Calculated properties

Task: estimate the PBE result for TiAg2Cs2Te4 in C222.
Answer: total spin moment per formula unit 0.00 μB

Task: estimate the LDA result for Ga2Co in P4/mmm.
Answer: net moment 0.00 μB/formula unit

Q: What does r2SCAN give for CrCuCs2F6 in I4/mmm?
A: The net magnetic moment is 0.00 μB/formula unit.

Q: What does r2SCAN give for Pb2SrN2 in P-3m1?
A: The total spin moment per formula unit is 0.00 μB.

Q: What does PBEsol give for YCI in C2/m?
A: The net moment is 0.00 μB/formula unit.

Task: estimate the TASK result for NiFe2W in P4/mmm (remark: doubtful).
Answer: magnetic moment per formula unit 2.23 μB

Q: What does rVV10 give for La5Ge3 in P6_3/mcm?
A: The net moment per formula unit is 0.00 μB.

Task: estimate the r2SCAN+U+rVV10 result for MnTlBr4 in P-1.
Answer: total spin moment per formula unit 0.00 μB

Task: estimate the r2SCAN+U result for SrCrTeO6 in C2.
Answer: net magnetisation 0.00 μB per formula unit

Q: What does PBEsol give for Fe3TlTe3 in P63/m?
A: The total magnetic moment is 6.28 μB/formula unit.

Task: estimate the r2SCAN+rVV10 result for AlFeCuAgTe4 in Pmm2.
Answer: net magnetic moment per f.u. 0.00 Bohr magnetons

Q: What does r2SCAN+rVV10 give for Sn2Zr5N3 in R-3m?
A: The magnetic moment per formula unit is 0.00 μB.